Computed values

| Compound | Method | Remark | Result |
|---|---|---|---|
| PdCoO2 (0001) (R-3m) on CoGe (100) (C2/m) | r²SCAN+rVV10 | - | interfacial work of separation 4.35 J/m^2; d_min (film–substrate) 2.35 Å; contact potential -0.16 eV |
| NbTe4 (110) (P4/mcc) on TaTe4 (110) (P4/mcc), fit 2 | r²SCAN+rVV10 | - | interfacial work of separation 0.645 J/m^2; d_min (film–substrate) 2.94 Å; contact potential 0.0686 eV |
| Fd-3m TiW(100) [bcc (100)] on P42/mnm CoGa3(100) | r²SCAN+rVV10 | - | interfacial work of separation 3.90 J/m^2; d_min (film–substrate) 2.34 Å; contact potential 0.13 eV |
| RuSe2 (100) (Pa-3) on MgSiAs2 (001) (I-42d) | r²SCAN+rVV10 | - | interfacial work of separation 1.48 J/m^2; d_min (film–substrate) 2.35 Å; interface dipole (ID) -0.0348 eV |
| Pnma YF3(010) on P4/nmm PbBrF(001) | r²SCAN+rVV10 | - | interfacial work of separation 0.287 J/m^2; d_min (film–substrate) 2.90 Å; interface dipole (ID) -0.0986 eV |
| Fd-3m HfW2(100) on Pnma BaCO3(101) | r²SCAN+rVV10 | this method failed a lab check: work of separation | interfacial work of separation 1.16 J/m^2 |
| NiSi2 (111) (Fm-3m) on AlGaAs2 (112) (P-4m2) [zincblende (110)] | r²SCAN+rVV10 | this method failed a lab check: work of separation | interfacial work of separation 1.26 J/m^2 |
| AgMg(110) on Ta2C(0001) (anti-CdI2 structure) | r²SCAN+rVV10 | - | interfacial work of separation 3.32 J/m^2; work of adhesion (capped at twice the metal surface energy) 2.18 J/m^2; Young's contact angle 0 deg; film–substrate separation 2.43 Å |
| CaF2 (111) (Fm-3m) on NaYS2 (0001) (R-3m) | r²SCAN+rVV10 | - | interfacial work of separation 0.534 J/m^2; d_min (film–substrate) 2.46 Å; interface dipole (ID) 1.07 eV |
| I41/amd HfSiO4(100) on R-3m CuInO2(01-12) | r²SCAN+rVV10 | - | interfacial work of separation 1.45 J/m^2; d_min (film–substrate) 2.14 Å; interface dipole (ID) 1.19 eV |
| TiN (100) (Fm-3m) on RbSmO2 (0001) (R-3m) | r²SCAN+rVV10 | this method failed a lab check: work of separation | interfacial work of separation 0.250 J/m^2 |
| P63/mmc Mg(10-11) on P21/m HfS3(001) | r²SCAN+rVV10 | this method failed a lab check: work of separation | interfacial work of separation 1.21 J/m^2 |
| F-43m LiZnN(110) on P3221 SiO2(01-11) | r²SCAN+rVV10 | - | interfacial work of separation 1.98 J/m^2; d_min (film–substrate) 1.68 Å; interface dipole (ID) -0.718 eV |
| Im-3m V(111) on R3m Sb2TeSe2(0001) | r²SCAN+rVV10 | this method failed a lab check: work of separation | interfacial work of separation 2.49 J/m^2 |
| TiSi2 (111) (Fddd) on SnO2 (110) (P42/mnm) | r²SCAN+rVV10 | this method failed a lab check: work of separation | interfacial work of separation 1.54 J/m^2 |
| film of CuZn (110) on RuB2 (110) | r²SCAN+rVV10 | - | interfacial work of separation 3.08 J/m^2; work of adhesion (capped at twice the metal surface energy) 3.08 J/m^2; Young's contact angle 25 deg; film–substrate separation 1.71 Å |
| Im-3m Na(100) on R-3m KPrTe2(10-14) | r²SCAN+rVV10 | this method failed a lab check: work of separation | interfacial work of separation 0.34 J/m^2 |
| F-43m BN(110) on Cmc21 K2Se3(010) | r²SCAN+rVV10 | - | interfacial work of separation 0.54 J/m^2; d_min (film–substrate) 2.33 Å; interface dipole (ID) 1.05 eV |
| Cmcm ScGe2(021) on Pnma LaYO3(100) | r²SCAN+rVV10 | this method failed a lab check: work of separation | interfacial work of separation 1.41 J/m^2 |
| film of Cu (111) on MgF2 (110) | r²SCAN+rVV10 | this method failed a lab check: a work of adhesion's change between two substrates | interfacial work of separation 0.56 J/m^2; work of adhesion (capped at twice the metal surface energy) 0.56 J/m^2; Young's contact angle 134 deg |
| Al (111) (Fm-3m) on RbHoO2 (10-14) (R-3m) | r²SCAN+rVV10 | this method failed a lab check: work of separation | interfacial work of separation 0.863 J/m^2 |
| film of Mo (110) on BeO (10−10) | r²SCAN+rVV10 | this method failed a lab check: a work of adhesion's change between two substrates | interfacial work of separation 1.13 J/m^2; work of adhesion (capped at twice the metal surface energy) 1.13 J/m^2; Young's contact angle 132 deg |
| PrHg (110) (Pm-3m) on CaSc2O4 (100) (Pnma) | r²SCAN+rVV10 | this method failed a lab check: work of separation | interfacial work of separation 1.16 J/m^2 |
| I4/mmm In(110) on P2/c ScNbO4(11-1) | r²SCAN+rVV10 | this method failed a lab check: work of separation | interfacial work of separation 0.53 J/m^2 |